Simulation summary

Q: What does r2SCAN give for YHf5 (space group P-62m)?
A: The small-sphere absorption in water over the 400–700 nm range is 12 μm²/μm³ and the small-sphere absorption in water over the 700–1350 nm range is 4.8 μm²/μm³.

Task: estimate the r2SCAN result for Zr6InBi (space group Amm2).
Answer: small-sphere absorption in water over the 400–700 nm range 14 μm²/μm³ and small-sphere absorption in water over the 700–1350 nm range 5.1 μm²/μm³

Task: estimate the r2SCAN result for Sc5Ga4 (space group C2/m).
Answer: small-sphere absorption in water over the 400–700 nm range 22 μm²/μm³ and small-sphere absorption in water over the 700–1350 nm range 5.7 μm²/μm³

Task: estimate the r2SCAN result for ordered PdGe0.25Si0.75 (space group Pm).
Answer: small-sphere absorption in water over the 400–700 nm range 14 μm²/μm³ and small-sphere absorption in water over the 700–1350 nm range 7.4 μm²/μm³

Q: What does r2SCAN give for La3Ga11 (space group Immm)?
A: The small-sphere absorption in water over the 400–700 nm range is 11 μm²/μm³ and the small-sphere absorption in water over the 700–1350 nm range is 3.5 μm²/μm³.

Task: estimate the r2SCAN result for TiFeCuGa (space group F-43m).
Answer: small-sphere absorption in water over the 400–700 nm range 12 μm²/μm³ and small-sphere absorption in water over the 700–1350 nm range 6.2 μm²/μm³

Q: What does r2SCAN give for Pd8Al2Ge (space group Immm)?
A: The small-sphere absorption in water over the 400–700 nm range is 19 μm²/μm³ and the small-sphere absorption in water over the 700–1350 nm range is 4.5 μm²/μm³.

Q: What does r2SCAN give for ordered BaAu3Ga0.5Al0.5 (space group C2/m)?
A: The small-sphere absorption in water over the 400–700 nm range is 25 μm²/μm³ and the small-sphere absorption in water over the 700–1350 nm range is 5.9 μm²/μm³.